Task: estimate the r2SCAN+U result for BaCuO2(O2) (P-1, triclinic).
Answer: conventional cell volume (12 atoms) 179.8 Å³

Q: What does PBEsol give for MnPt7 (R-3m, rhombohedral)?
A: The conventional cell volume (hexagonal axes) is 356.1 Å³ and the number of atoms in the cell is 24.

Task: estimate the r²SCAN result for Be2VO3F3 (P21).
Answer: conventional cell volume (Z = 2) 224.6 Å³ and volume per atom 12.48 Å³

Q: What does PBEsol give for BiSb3Ge2O10 (P1, triclinic)?
A: The conventional cell volume is 230.7 Å³, the number of formula units Z is 1 and the volume per atom is 14.42 Å³.

Q: What does r²SCAN give for Cs2HfF6 (P-3m1, trigonal)?
A: The conventional cell volume is 176.0 Å³ and the number of atoms in the cell is 9.

Task: estimate the MS2 result for InAl2BN4 (P-42m, tetragonal).
Answer: conventional cell volume 81.64 Å³, number of formula units Z 1 and volume per atom 10.20 Å³

Task: estimate the r2SCAN+rVV10 result for C18H5F5 (P-1).
Answer: conventional cell volume (56 atoms) 646.8 Å³

Task: estimate the r²SCAN result for Fe2Pt3 (Fdd2, orthorhombic).
Answer: conventional cell volume 578.9 Å³ and number of formula units Z 8

Task: estimate the PBEsol result for CaCu2In2S5 (P1, triclinic).
Answer: conventional cell volume (20 atoms) 445.5 Å³

Q: What does r²SCAN give for Pb4PtZr3O12 (R3c)?
A: The conventional cell volume (hexagonal axes) is 1672 Å³ and the number of atoms in the cell is 120.

Task: estimate the rVV10 result for NbV2S6 (P-31m, trigonal).
Answer: conventional cell volume (Z = 1) 167.4 Å³

Task: estimate the LDA result for Al3PSb2 (P3m1, trigonal).
Answer: conventional cell volume (6 atoms) 152.6 Å³

Task: estimate the GFN1-xTB (tight binding) result for Al2In2NP3 (Cm).
Answer: conventional cell volume 338.4 Å³ and number of formula units Z 2

Task: estimate the r²SCAN result for NiSiSb (P21/c).
Answer: conventional cell volume 205.0 Å³ and number of formula units Z 4

Task: estimate the PBEsol result for GeSiC (Imm2, orthorhombic).
Answer: conventional cell volume (12 atoms) 170.7 Å³

Task: estimate the PBEsol result for TiTaRu2 (P4/mmm).
Answer: conventional cell volume 59.01 Å³ and number of formula units Z 1

Task: estimate the r²SCAN result for Rb2Cu(SO4)2·6H2O (P21/c).
Answer: conventional cell volume (Z = 2) 680.8 Å³

Q: What does r2SCAN+rVV10 give for ScNiAs (F-43m)?
A: The conventional cell volume (12 atoms) is 192.6 Å³.

Q: What does r²SCAN give for AlWN3 (Pmc21, orthorhombic)?
A: The conventional cell volume is 125.4 Å³ and the number of atoms in the cell is 10.

Task: estimate the PBE result for Cs2TlGaF6 (Fm-3m).
Answer: conventional cell volume (40 atoms) 815.6 Å³

Task: estimate the LDA result for δ1-MoN.
Answer: conventional cell volume 19.34 Å³, number of formula units Z 1 and volume per atom 9.670 Å³

Q: What does MACE-MPA-0 (machine-learned potential) give for Sr2ZrTiO6 (P4/mmm, tetragonal)?
A: The conventional cell volume (10 atoms) is 135.8 Å³.

Task: estimate the PET-OMat-S (machine-learned potential) result for RhCo (P-3m1, trigonal).
Answer: conventional cell volume (6 atoms) 76.20 Å³ and volume per atom 12.70 Å³

Task: estimate the SevenNet-0 (machine-learned potential) result for SrAu3Ag2 (P6/mmm).
Answer: conventional cell volume 131.3 Å³ and number of formula units Z 1